Computed values

Formula; Space group; Functional; Result; measured
AlAgV; P4/nmm; r²SCAN; "cohesive energy 3.88 eV/atom; states at Fermi level 0.41 per eV per atom; unenhanced Sommerfeld coefficient 2.91 mJ/(mol K²); density 6.79 g/cm³"; -
Sn2In6Co; P-62m; r²SCAN; "cohesive energy 2.78 eV/atom; states at Fermi level 0.39 per eV per atom; unenhanced Sommerfeld coefficient 8.37 mJ/(mol K²); density 7.61 g/cm³; formation energy with spin-orbit coupling 0.072 eV/atom"; -
In2Ga5; C2/m; r²SCAN; "cohesive energy 2.67 eV/atom; states at Fermi level 0.35 per eV per atom; unenhanced Sommerfeld coefficient 5.81 mJ/(mol K²); density 6.51 g/cm³"; -
ThLa2; I4/mmm; r²SCAN; "cohesive energy 4.61 eV/atom; states at Fermi level 0.98 per eV per atom; unenhanced Sommerfeld coefficient 6.93 mJ/(mol K²); density 7.99 g/cm³; formation energy with spin-orbit coupling -0.005 eV/atom"; -
Hg; P6/mmm; r²SCAN; "cohesive energy 0.47 eV/atom; states at Fermi level 0.15 per eV per atom; unenhanced Sommerfeld coefficient 0.36 mJ/(mol K²); density 12.31 g/cm³; formation energy with spin-orbit coupling 0.027 eV/atom"; "Hg (solid, R-3m): cohesive energy = 64.5 kJ/mol, or 0.668 eV per atom (0 K), density = 14.19 g/cm³ (frozen solid); Hg (α (trigonal), R-3m): Sommerfeld coefficient = 1.81 mJ/(mol K²)"
BiSn2In9; P4/mmm; r²SCAN; "cohesive energy 2.47 eV/atom; states at Fermi level 0.44 per eV per atom; unenhanced Sommerfeld coefficient 12.6 mJ/(mol K²); density 7.52 g/cm³; formation energy with spin-orbit coupling 0.061 eV/atom"; -
IrMn2; Pnma; r²SCAN; "cohesive energy 4.89 eV/atom; states at Fermi level 0.65 per eV per atom; unenhanced Sommerfeld coefficient 4.62 mJ/(mol K²); density 11.85 g/cm³; formation energy with spin-orbit coupling -0.359 eV/atom"; -
YBiSe; P4/nmm; r2SCAN+rVV10; "cohesive energy 4.62 eV/atom; states at Fermi level 0.09 per eV per atom; unenhanced Sommerfeld coefficient 0.63 mJ/(mol K²); density 7.82 g/cm³; formation energy with spin-orbit coupling -1.407 eV/atom"; -
Np2CeNa3N6; C2/m; r²SCAN; "cohesive energy 4.84 eV/atom; states at Fermi level 0.09 per eV per atom; unenhanced Sommerfeld coefficient 2.4 mJ/(mol K²); density 7.07 g/cm³; formation energy with spin-orbit coupling -1.150 eV/atom"; -
BaRh3; R-3m; r²SCAN; "cohesive energy 4.66 eV/atom; states at Fermi level 1.05 per eV per atom; unenhanced Sommerfeld coefficient 9.88 mJ/(mol K²); density 9.58 g/cm³"; -
AlV3Ta2; R-3m; r²SCAN; "cohesive energy 5.76 eV/atom; states at Fermi level 0.94 per eV per atom; unenhanced Sommerfeld coefficient 13.26 mJ/(mol K²); density 9.96 g/cm³; formation energy with spin-orbit coupling -0.176 eV/atom"; -
TaMn3; P3m1; r²SCAN; "cohesive energy 4.45 eV/atom; states at Fermi level 0.62 per eV per atom; unenhanced Sommerfeld coefficient 5.84 mJ/(mol K²); density 10.23 g/cm³; formation energy with spin-orbit coupling -0.048 eV/atom"; -